DFT results

BiSbSeTe2, free-standing 2D crystal, 180°-twisted bilayer, Te-on-Sb stacking; r2SCAN+rVV10 (remark: doubtful); ionisation energy 5.02 eV
Ta2BaNaO6 [Fm-3m, No. 225]; r²SCAN; mass per unit volume 7.89 g cm⁻³; energy relative to competing phases 12 meV/atom; cohesive energy (E_coh) 6.64 eV per atom; DOS at E_F 0.17 per eV per atom
B2 CdSc; RPBE; mean atomic volume 23.1 Å3/atom
MoPt2-type Pt2V [Immm, No. 71]; PBEsol; v_t (polycrystal) 2.789 km/s; Debye temperature from elastic constants 383.3 K